First-principles data

With PBEsol+DMFT, we obtain for NbSi$_2$O$_6$ (space group P-31m, No. 162) (on the lattice of NbGe2O6) a largest lasting moment of a d shell in the paramagnet of 0.950 μB and a largest instantaneous moment of a d shell of 1.470 μB. Calculations on tetragonal RuY2F2 (space group I4/mmm) with PBEsol+DMFT yield a largest lasting moment of a d shell in the paramagnet of 0.044 μB, a largest instantaneous moment of a d shell of 1.382 μB and a mass enhancement of the quasiparticles of 1.027.